Calculations on BaCu2SiS4 (I222) with r²SCAN yield a wavenumber of the most intense infrared band of 493 cm⁻¹, an intensity of the strongest infrared line of 643 km/mol, a total IR intensity of 2227 km/mol and a highest polar longitudinal optical phonon frequency of 526 cm⁻¹.
Calculations on BaMg2Si2O7 (C2/c) with r²SCAN yield a wavenumber of the most intense infrared band of 906 cm⁻¹, an intensity of the strongest infrared line of 692 km/mol, a total IR intensity of 7195 km/mol and a highest polar longitudinal optical phonon frequency of 1059 cm⁻¹.